DFT results

HSEsol predicts that GdAs (space group Fm-3m) has a conventional cell volume (Z = 4) of 198.3 Å³.
PET-OMat-S (machine-learned potential) gives rhombohedral CdMn2SnO6 (space group R3) a unit-cell volume (hexagonal axes) of 361.4 Å³, a number of atoms in the cell of 30 and a volume per atom of 12.05 Å³.
LDA gives trigonal BaCaAu2Ag2 (space group P-3m1) a unit cell volume (6 atoms) of 141.6 Å³.
r2SCAN gives hexagonal W4Ni3 (space group P6/mmm) a conventional cell volume (7 atoms) of 93.89 Å³ and a volume per atom of 13.41 Å³.
r²SCAN+D3 gives BaSn2S5 (space group Pccn) a unit cell volume of 810.6 Å³ and a number of atoms in the cell of 32.
r²SCAN+rVV10 predicts that rhombohedral Ba3Sc4O9 (space group R-3) has a unit cell volume (hexagonal axes) of 684.4 Å³ and a number of atoms in the cell of 48.
r²SCAN+D4 gives CdP2O6N2H6 (space group P-3) a unit cell volume (17 atoms) of 159.8 Å³.
MACE-MPA-0 (machine-learned potential) predicts that cubic PbF2 (space group Fm-3m) has a unit cell volume of 217.2 Å³ and a number of atoms in the cell of 12.
LDA gives PuPb (space group Cmmm) a volume of the conventional unit cell (4 atoms) of 102.0 Å³.
PBEsol predicts that tetragonal Ag2ZnF4 (space group I-4) has a unit cell volume of 284.7 Å³ and a number of formula units Z of 2.
PBEsol predicts that zinc-blende GaAs (space group F-43m) has a cell volume (Z = 4) of 181.6 Å³.
PET-MAD-S 1.6 (machine-learned potential) gives GeS2 (space group Pna21) a unit cell volume of 288.0 Å³ and a number of atoms in the cell of 12.
r2SCAN predicts that cubic AgIn2AlF6 (space group Fm-3m) has a unit-cell volume (Z = 4) of 608.7 Å³.
CHGNet 0.3.0 (machine-learned potential) gives CaV4O8 (space group R-3m) a cell volume (hexagonal axes, 39 atoms) of 520.9 Å³ and a volume per atom of 13.36 Å³.
r²SCAN+rVV10 predicts that anti-Th3P4-type La4Sb3 has a unit cell volume (28 atoms) of 906.6 Å³.
MACE-MPA-0+D3(BJ) (machine-learned potential) predicts that SnO2 (space group Imma) has a unit cell volume (24 atoms) of 524.2 Å³.
PET-OMAD-S (machine-learned potential) gives hexagonal SrLiSn (space group P-6m2) a unit cell volume of 81.91 Å³ and a number of atoms in the cell of 3.
r²SCAN+rVV10 predicts that tetragonal BaCrO3 (space group P4/mmm) has a unit cell volume (10 atoms) of 118.9 Å³.
SevenNet-0 (machine-learned potential) predicts that β-Ag2Te has a unit cell volume (12 atoms) of 282.5 Å³.
r2SCAN gives orthorhombic La2SbN (space group Cmcm) a unit cell volume (16 atoms) of 447.4 Å³.
r²SCAN+rVV10 gives K2Li3Ba2Al3As6 (space group P-4m2) a unit-cell volume of 368.5 Å³ and a number of formula units Z of 1.
HSE06 predicts that Fr2PIBr4 (space group I4mm) has a volume of the conventional unit cell (16 atoms) of 702.5 Å³ and a volume per atom of 43.91 Å³.
r2SCAN predicts that Heusler Cu2HfAl (space group Fm-3m) has a unit-cell volume of 233.8 Å³ and a number of formula units Z of 4.
r2SCAN gives HfFe4P2 (space group P42/mnm) a volume of the conventional unit cell (14 atoms) of 177.1 Å³ and a volume per atom of 12.65 Å³.